{"formula": "La2Yb2Te5", "sg": "Cmcm", "xc": "r2SCAN meta-GGA", "cell volume [Å³]": 1260, "number of formula units Z": 4, "volume per atom [Å³]": 34.99}
{"formula": "rutile ruthenium oxide", "xc": "r2SCAN meta-GGA", "conventional cell volume (6 atoms) [Å³]": 62.94, "volume per atom [Å³]": 10.49}
{"formula": "gallium mononitride", "sg": "P63/mmc", "xc": "DFT-LDA", "volume of the conventional unit cell (Z = 2) [Å³]": 38.07}
{"formula": "Ba3ZnO4", "sg": "Amm2", "xc": "MACE-MPA-0 (machine-learned potential)", "unit cell volume [Å³]": 375.7, "number of formula units Z": 2}
{"formula": "C12H12I3N2Sb", "sg": "P-1", "xc": "r2SCAN+rVV10", "conventional cell volume [Å³]": 850.8, "number of atoms in the cell": 60, "volume per atom [Å³]": 14.18}
{"formula": "C52H46O4", "sg": "P-1", "xc": "rVV10", "remark": "doubtful: the cell isn't fully relaxed", "volume of the unit cell [Å³]": 927.9, "number of atoms in the cell": 102}
{"formula": "Zr5PdBi3", "sg": "P63/mcm", "xc": "r2SCAN meta-GGA", "volume of the unit cell (Z = 2) [Å³]": 401.6, "volume per atom [Å³]": 22.31}
{"formula": "La4SnSe3", "sg": "I4/mmm", "xc": "r2SCAN meta-GGA", "unit-cell volume [Å³]": 487.4, "number of formula units Z": 2}
{"formula": "CoAg", "sg": "P63/mmc", "xc": "DFT-LDA", "conventional cell volume [Å³]": 52.94, "number of formula units Z": 2}
{"formula": "Zn2Al", "sg": "Fm-3m", "xc": "MS2", "volume of the conventional unit cell (Z = 4) [Å³]": 208.7}
{"formula": "Ta2N", "sg": "P-31m", "xc": "r2SCAN+SOC", "unit-cell volume [Å³]": 119.4, "number of formula units Z": 3, "volume per atom [Å³]": 13.26}
{"formula": "Hf2GaSi", "sg": "Amm2", "xc": "r2SCAN meta-GGA", "unit cell volume [Å³]": 141.4, "number of atoms in the cell": 8, "volume per atom [Å³]": 17.67}